First-principles data

Compound, Space group, System, Method, Remark, Heat of solution from its element [eV]
Sc5Si3, "P63/mcm, #193", P in dilute solid solution, r²SCAN, it replaces Si; with a chemical potential of -2.16 eV for the replaced atom, -3.55
Co3B, Pnma, dilute Ir solute, r²SCAN, it replaces Co; with a chemical potential of 0.0 eV for the replaced atom, 0.00
CrB-type tantalum monoboride, -, Te in dilute solid solution, r²SCAN, it replaces Ta; with a chemical potential of -1.28 eV for the replaced atom, 6.33